Calculated properties

At the HSE level, SnHgCu2Te2Se2 (C2, monoclinic) shows a theoretical band gap of 0.3 eV. According to r²SCAN, a Mn2MgSe3(010) slab (Immm, orthorhombic) (terminated by Mn2MgSe3 over Mn2MgSe3, from the bulk band edges) has a surface electron affinity of 3.1 eV. According to r²SCAN, AlZnPdCa (R3m, rhombohedral) (remark: metallic, and in good metals electrons carry most of the heat) has a bulk over shear modulus of 2.01, a longitudinal sound speed of 4.60 km/s, a transverse sound speed of 2.52 km/s, a mean sound speed of 2.81 km/s, a Debye temperature of 303 K and a minimum lattice thermal conductivity of 0.70 W/(m K). According to r²SCAN, Al3Ca (P6_3/mmc, hexagonal) has a volume of 20 Å³ per atom.